| compound | symmetry | functional | remark | result |
|---|---|---|---|---|
| Mo4VB14 | P-6m2 | PBE | - | cell volume (19 atoms) 159.6 Å³ |
| In3AlAs4 | R3m | HSE12s | - | cell volume (hexagonal axes) 646.3 Å³; number of atoms in the cell 24 |
| SnCdPbSe3 | P3m1 | CAM-B3LYP | - | cell volume 163.1 Å³; number of formula units Z 1 |
| Sc3InAlN5 | Imm2 | PBEsol | - | cell volume 218.4 Å³; number of atoms in the cell 20 |
| ScTiN | P-6m2 | r2SCAN+D3(BJ)-ATM | - | cell volume 82.46 Å³; number of formula units Z 2 |
| Ga2CdGeN4 | Pmn21 | r2SCAN+rVV10 | - | cell volume 193.9 Å³; number of formula units Z 2 |
| Pt3S2Se2Te2 | P3m1 | r2SCAN+D3(BJ) | - | cell volume 189.7 Å³; number of formula units Z 1 |
| AlFe | Pm-3m | HSE06 | doubtful: this method may have relaxed the cell to another structure than the given one | cell volume (Z = 1) 27.23 Å³ |